Calculated properties

When GaAl3P4 (P3m1) is calculated with r2SCAN, the unit cell volume (8 atoms) is 164.0 Å³.